crystal	symmetry	method	vibrational free energy (50 K) [meV/atom]	vibrational free energy (100 K) [meV/atom]	vibrational free energy (200 K) [meV/atom]	vibrational free energy (298 K) [meV/atom]	vibrational free energy (600 K) [meV/atom]	vibrational free energy (1000 K) [meV/atom]
huntite CaMg3C4O12	-	r2SCAN meta-GGA	108	108	101	89	22	-115
Zn2MoO7Se	P21	r2SCAN meta-GGA	66	64	52	31	-66	-249